Simulation summary

Formula & Space group & Case & Theory & Remark & Result \\
\hline
CuAuGa$_2$O$_4$ & P$\bar{6}$m2, #187 & Si replacing Ga ($\mathrm{Si_{Ga}}$), growth conditions giving the lowest defect formation energy & r²SCAN with HSE06 band edges & further charges may be stable & formation energy for E$_F$ in the middle of the band gap 1.86 eV \\
primitive tetragonal erbium rhodium boride & - & - & r2SCAN & - & CIE L* 77; CIELAB a* 3; color parameter b* -1; C* 3 \\
CoZr$_6$Cl$_{15}$ & Im$\bar{3}$m, #229 & - & r2SCAN & - & specific heat at constant volume at 298 K 0.447 J g⁻¹ K⁻¹ \\
Cl₆Na₃Sm & R3 & - & r²SCAN+rVV10 & - & volumetric mass density 2.77 g cm⁻³; decomposition energy ΔE$_d$ (compound minus competing phases) 31 meV per atom \\
BaBiSbO$_6$ & P312, #149 & (2$\bar{1}$$\bar{1}$2)-oriented surface & r2SCAN & - & γ$_{surf}$ 0.8 J m-2 \\
Mg$_4$Ni$_3$Sn$_8$ & P$\bar{4}$m2, #115 & - & r2SCAN & - & unscreened plasma energy of the conduction electrons 4.89 eV; minimum Drude plasma frequency over polarization directions 3.60 eV; lowest plasmon energy 13.78 eV; negative of the ratio of the real to the imaginary part of the permittivity at 633 nm 0.56; total solar absorptance of an opaque surface 28 %; luminous transmittance of a 10 nm thick film 18 % \\
PtTeSe$_4$ & - & neutral Pt-on-Se antisite defect ($\mathrm{Pt_{Se}}$) (next to 2 Pt and 1 Te) in a sheet, 36-site supercell, all Δμ = 0 relative to the elemental phases & SG4 & doubtful: it includes the strain energy of another functional's geometry & E$_{form}$ 1.8 eV \\
Lu$_2$MnS$_4$ & Fd$\bar{3}$m, #227 & - & r2SCAN & - & EFG asymmetry (S) 0.00; magnitude of the S quadrupole coupling constant 6.02 MHz; frequency of the uppermost S NQR line 3.01 MHz \\
β-Al0.75In0.25GaO3/β-Al0.5Ga1.5O3 on β-Ga2O3(−201) & - & - & a dielectric-dependent hybrid + spin-orbit coupling & this method failed a lab check: barrier for holes & VBO (first layer relative to the second layer) 0.0747 eV \\
Au9In4 & P-43m & - & r2SCAN & - & CIE L* 90; CIELAB a* 1; color parameter b* 4; C* 4 \\
LuO₆Sb₃ & R3̄ & - & r2SCAN & - & ΔH$_f$ -1.9 eV atom⁻¹ \\
LaZn2P2 & P-3m1 & - & r2SCAN & - & DOS at E$_F$ 0.37 per eV per atom \\